MnFe2 intermetallic (space group I4/mmm, #139) by DFT-r2SCAN -> states at the Fermi level per eV per atom of its element (Mn 3d) 0.30, states at the Fermi level per eV per atom of its element (Fe 3d) 0.58
Zr4AlC2 (zirconium aluminum carbide) (space group Cmcm, #63) by DFT-r2SCAN -> superconducting temperature at other mu star (0.10) 0.51 K, superconducting temperature at other mu star (0.16) 0.00 K
Al17O21N3 (space group P1, #1), C(N), crystallographic site 1a located at 0.48, 0.24, 0.51 by r²SCAN with HSE06 band edges -> zero phonon line (hole capture at charge -1) 3.08 eV, relaxation energy (hole capture at charge -1) 1.27 eV, mean phonon energy (hole capture at charge -1) 80 meV, lower bound on the Huang Rhys factor (hole capture at charge -1) 15.8, classical barrier to nonradiative capture (hole capture at charge -1) 0.65 eV, emission peak if radiative (hole capture at charge -1) 1.81 eV
ordered Hg0.75Cd0.25Se0.375S0.125Te0.5 (space group Pm, #6) by Stillinger-Weber (force field) -> volume 30 Å³/atom